Formula, Space group, Functional, Static refractive index n(0), Electronic dielectric constant, Real part of the complex refractive index at 589 nm, Static electronic birefringence, Birefringence (λ = 589 nm), Abbe number V_d
NaYF4, P4/mmm, r2SCAN shifted to the HSE06 gap, 1.46, 2.12, 1.46, 0.014, 0.014, 100